DFT results

| crystal | symmetry | functional | reflectivity at 450 nm [%] | reflectivity at 550 nm [%] | reflectivity at 633 nm [%] | reflectivity at 650 nm [%] |
|---|---|---|---|---|---|---|
| Sn₂YTl₃Se₆ | #12 | r2SCAN+rVV10 | 37 | 34 | 35 | 34 |
| CrZn2Al | P4/mmm | r2SCAN | 61 | 50 | 54 | 53 |
| Zn₅Au₅Sr₂ | #47 | r2SCAN | 65 | 72 | 74 | 75 |
| WP₂ (tungsten diphosphide) | #12 | r2SCAN | 44 | 45 | 42 | 41 |
| Ta₃AlN₄ | #221 | r2SCAN | 86 | 92 | 93 | 93 |
| BiSn₁₂Pt₄ | #204 | r2SCAN | 65 | 63 | 65 | 66 |
| Ba2LaIn3 | Cmmm | r2SCAN | 56 | 64 | 63 | 63 |
| Ga₂RuSc | #225 | r2SCAN | 47 | 49 | 46 | 46 |
| Pd₂ScSi | #62 | r2SCAN | 45 | 50 | 54 | 54 |
| SnAl₄Ag₃Sr₂ | #115 | r2SCAN | 54 | 58 | 57 | 56 |
| Ga₂PtNi₃Sc₂ | #156 | r2SCAN | 47 | 50 | 56 | 58 |
| PdZrMg₂ | #216 | r2SCAN | 47 | 58 | 57 | 55 |